Simulation summary

At the r2SCAN+rVV10 level, the neutral C vacancy in C$_3$H$_5$NO$_2$SZn (P2$_1$2$_1$2$_1$) (Wyckoff position 4a at (0.16, 0.74, 0.85), C-rich limit) shows a variation of the total magnetic moment of 0.0 Bohr magnetons.
According to r2SCAN+rVV10, the neutral Te vacancy in rock-salt PbTe (tellurium-rich environment) has a variation of the total magnetic moment of 0.0 Bohr magnetons.
According to r2SCAN+U, a neutral F vacancy in CrNbF6 (I4/mmm) (site 4e at 0 0 0.28, F-rich) has a variation of the total magnetic moment of 1 Bohr magnetons.